AsIn5P2Sb2 in #160 by PBEsol → lowest Γ-point phonon frequency excluding acoustic modes (imaginary reported as negative) 26.36 cm⁻¹
CdCuLa2 in #123, in the unit cell of La2AgCu by HSE06 → lowest Γ-point phonon frequency excluding acoustic modes (imaginary reported as negative) 77.23 cm⁻¹
SrCa3S4 in P4/mmm, +1.5% uniaxial strain along [110] by PBEsol → lowest Γ-point phonon frequency excluding acoustic modes (imaginary reported as negative) 71.81 cm⁻¹, mean electronic dielectric constant ε∞ 5.086, directionally averaged long-wavelength refractive index 2.255
InPb in P4/mmm by PBEsol → lowest Γ-point phonon frequency excluding acoustic modes (imaginary reported as negative) 54.05 cm⁻¹
CoH6La in #166, -1% (0001) biaxial strain by PBEsol → lowest Γ-point phonon frequency excluding acoustic modes (imaginary reported as negative) 108.8 cm⁻¹, mean electronic dielectric constant ε∞ 8.547, directionally averaged long-wavelength refractive index 2.924, birefringence Δn (ne − no) 0.049
MgB2C2 in Pnnm by r2SCAN → lowest Γ-point phonon frequency excluding acoustic modes (imaginary reported as negative) 151.8 cm⁻¹, mean electronic dielectric constant ε∞ 7.704, directionally averaged long-wavelength refractive index 2.776
CoFeMoPb in #216 by PBEsol → lowest Γ-point phonon frequency excluding acoustic modes (imaginary reported as negative) 129.3 cm⁻¹
AsCsMg4P2 in #123 by PET-MAD-S 1.6 (machine-learned potential) → lowest Γ-point phonon frequency excluding acoustic modes (imaginary reported as negative) 38.79 cm⁻¹, κl,avg (300 K) 2.672 W m-1 K-1, κph(300 K) perpendicular to the c axis 3.659 W m-1 K-1, c-axis lattice thermal conductivity at 300 K 0.698 W m-1 K-1, average lattice thermal conductivity of the isotopically pure crystal at 300 K 2.728 W m-1 K-1